| Crystal | Method | Remark | Kubo–Greenwood electrical resistivity at 300 K [μΩ·cm] |
|---|---|---|---|
| W55Ta5B40 amorphous alloy | r²SCAN | a learned potential made the glass | 170 |
| a-Ti62Zn12N26 | r²SCAN | a learned potential made the glass; some cells are partly ordered | 237 |
| Mg70Zn30 amorphous alloy | r²SCAN | a learned potential made the glass; some cells are partly ordered | 49.2 |